Simulation summary

- NaLiTiCrSe4 (space group P2/m, #10), 1:1 superlattice: LAK density of states within about 0.4 eV of the Fermi energy 0.318 states/eV per atom, spin polarization around the Fermi energy 98.82 %, maximum spin magnetic moment on a single atom 3.230 μ_B